Simulation summary

PtCoO2 (R-3m) by SOGGA11 => volume 10.2 Å³/atom
inverse trirutile Cr$_2$WO$_6$ by r2SCAN+U+rVV10 => lowest optical vibration 96 cm⁻¹
AgCdCl$_4$ (#14) by HSE => sizes of the largest moments within atomic spheres (Ag) 0.42 μB, sizes of the largest moments within atomic spheres (Cl) 0.13 μB
ZnSnAs$_2$(100)/MgGeP$_2$(001) by r2SCAN+rVV10 (remark: not checked against measurements) => valence offset (film less substrate) 0.73 eV, conduction offset (film less substrate) -0.67 eV
monoclinic CuNb2O6 (P21/c) by r²SCAN => mean on site force constant (Cu) 184 N/m, mean on site force constant (Nb) 499 N/m, mean on site force constant (O) 223 N/m
WCu$_8$ (#139), in the unit cell of WIr$_8$ by GGA-PBEsol => computed band gap 0.00 eV
Hf2ReS3Te3 (P3m1, No. 156) by HSE => density of states within about 0.2 eV of the Fermi level 0.314 states/eV per atom
SrB$_5$O$_7$F$_3$ (#36), evaluated at temperature T = 600 K by r²SCAN => median speed (heat carriers along the worst direction) 1.9 km/s
Pr2TeS2 (P-3m1) by HSE (remark: 4f levels left out) => computed band gap 2.39 eV
Mn$_2$Ru$_3$Ga (#65) by r²SCAN => field gradient Vzz (Mn) -0.76 ×10²¹ V/m², field gradient's asymmetry (Mn) 0.71, quadrupole coupling size (Mn) 6.08 MHz, highest NQR line (Mn) 1.69 MHz, field gradient Vzz (Ga) 2.04 ×10²¹ V/m², field gradient's asymmetry (Ga) 0.46
nickelblödite (Na$_2$Ni(SO$_4$)$_2$·4H$_2$O) by r2SCAN+U => nearest neighbours (H–O) 0.98 Å, nearest neighbours (S–O) 1.47 Å, nearest neighbours (Ni–O) 2.05 Å, nearest neighbours (Na–O) 2.35 Å
barium hexagallate (#186), evaluated at temperature T = 300 K by r²SCAN => lattice thermal conductivity within one 100 nm grain (a) 3.2 W/(m K), lattice thermal conductivity within one 100 nm grain (b) 3.2 W/(m K), lattice thermal conductivity within one 100 nm grain (c) 2.1 W/(m K)
CaPd$_2$As$_2$ (#56) by r²SCAN => formation energy -0.80 eV/atom
K$_2$Cd$_3$Te$_4$ (#62) by r2SCAN+rVV10 => density 4.93 g/cm³, energy above competing phases -4 meV/atom, cohesive energy 2.57 eV/atom [observed: K2Cd3Te4 (orthorhombic): density 4.93 g/cm³ (193 K, calculated from X-ray cell)]
Mn$_2$Fe$_5$Co (#107), (100) surface plane, thickness t = 3.9 Å by GGA-PBEsol (remark: doubtful) => surface energy 2.81 J/m2
HfCoZn$_{11}$ (#12) by r²SCAN => resistivity times mean free path along worst axis 20.8 ×10⁻¹⁶ Ω m², spin polarisation of current 42 %
VW$_2$MnB$_4$ (#25) by r²SCAN => magnetic moment 0.34 μB/atom
CaCoN$_3$ (#12) by r²SCAN => shear modulus 21.6 GPa, Young's modulus 57.9 GPa, Poisson ratio 0.34, density 3.18 g/cm³, hydrostatic bulk modulus 55.1 GPa, universal anisotropy index 3.6
Zn2InSiAs4 (I-42m) by r²SCAN => elastic constant (C11) 88.5 GPa, elastic constant (C12) 57.6 GPa, elastic constant (C13) 57.4 GPa, elastic constant (C33) 87.2 GPa, elastic constant (C44) 34.9 GPa, elastic constant (C66) 24.1 GPa
L10 TiGa (#123) by r²SCAN => lattice constant a 2.798 Å, lattice constant c 3.941 Å, density 6.327 g/cm³, mean distance to the nearest neighbour 2.793 Å, shortest distance from Ga to another atom 2.793 Å
sillenite-type Bi$_{12}$VO$_{20}$ by r2SCAN+U => vibrational free energy (50 K) 48 meV/atom, vibrational free energy (100 K) 44 meV/atom, vibrational free energy (200 K) 27 meV/atom, vibrational free energy (298 K) 1 meV/atom, vibrational free energy (600 K) -117 meV/atom, vibrational free energy (1000 K) -331 meV/atom
Mg$_3$ZrCo$_8$ (#156) by r²SCAN => states at the Fermi level 0.78 per eV per atom
Sc$_4$Pd$_4$AgAu$_3$ (#44) by GGA-PBEsol => formation energy -0.79 eV/atom
SrAu6Ge2 (C2/m) by r²SCAN => states at the Fermi level per eV per atom of its element (Sr 4d) 0.30, states at the Fermi level per eV per atom of its element (Au 5d) 0.081, states at the Fermi level per eV per atom of its element (Ge 4s) 0.064, states at the Fermi level per eV per atom of its element (Ge 4p) 0.44